* LaCmZr₂O₇ (space group Imma): r2SCAN meta-GGA total magnetic moment 0.00 μB per formula unit